DFT results

With r2SCAN and r2SCAN+rVV10, we obtain for AgGaP2S6 (C2) a max. polar LO freq. of 582 cm^-1. With DFT (r2SCAN), we obtain for barium superoxide (Ba(O2)2) (C2) an energy above hull (E_hull) of 86 meV/atom, an E_coh of 3.86 eV/atom and a density of 4.34 g/cc. Calculations on InLa2N (Cmcm) with DFT (r2SCAN) yield an interband part of Im ε(ω) at a photon energy of 0.5 eV of 28, an interband part of Im ε(ω) at a photon energy of 0.75 eV of 25, an interband part of Im ε(ω) at a photon energy of 1 eV of 21, an interband part of Im ε(ω) at a photon energy of 1.25 eV of 19, an interband part of Im ε(ω) at a photon energy of 1.5 eV of 18 and an interband part of Im ε(ω) at a photon energy of 2 eV of 19. Calculations on gallium tantalate (GaTaO4) (I4_1md) with DFT (r2SCAN) (remark: without LO-TO splitting) yield a highest optical phonon frequency at Γ of 869 cm^-1. Calculations on CaGe2Zn4 (P2/m) with DFT (r2SCAN) yield a ΔEf of -0.24 eV/atom. With the Boltzmann equation for a metal (on r2SCAN's electron-phonon coupling, with PBEsol's spin-orbit correction), we obtain for Mo2P3Te2W2 (R3m) (spin-orbit: if heavy) an intrinsic (phonon-limited) resistivity ρe-ph at T = 300 K (r²SCAN plus SOC correction, if any) of 31.69 μΩ-cm, an electron-phonon resistivity at 300 K along the direction of highest conductivity of 21.15 μΩ-cm, a ρ_max/ρ_min over crystal directions of 450.96, an electron λ_mfp (300 K, r2SCAN, any SOC correction applied) of 9.0 nm, an electron transport relaxation time τtr at 300 K (Drude model, r2SCAN, incl. any SOC correction) of 17.7 fs and a ρ(300 K) for 8 nm × 8 nm wire (r2SCAN, SOC-corrected where applicable) of 33.5 μΩ-cm. With r2SCAN+rVV10, we obtain for Pu2SbTe (P4/mmm) a site-resolved magnetic moment (Sb) of -0.17 μ_B and a site-resolved magnetic moment (Te) of -0.09 μ_B. Calculations on BeLi2Mg4Se6 (101) (I-4) with DFT (r2SCAN) yield a surface energy γ of 0.31 J/m^2.